Simulation summary

Task: estimate the r2SCAN+rVV10 result for recoil-free γ-ray resonance absorption by tin-119 in Rb2ZnSnTe4 (rubidium zinc tin telluride) in I-42m.
Answer: δ(Sn) relative to CaSnO3 or SnO2 1.82 mm/s, ΔE_Q(Sn) 0.18 mm/s, main component V_zz of the EFG tensor at Sn -2.12 ×10²¹ V/m² and electric field gradient asymmetry η at the tin nucleus 0.00

Task: estimate the DFT-r2SCAN result for recoil-free γ-ray resonance absorption by tin-119 in CsScSn2F8 (cesium scandium tin fluoride) in P-1.
Answer: δ(Sn) relative to CaSnO3 or SnO2 3.30 mm/s, ΔE_Q(Sn) 2.11 mm/s, main component V_zz of the EFG tensor at Sn -25.2 ×10²¹ V/m² and electric field gradient asymmetry η at the tin nucleus 0.23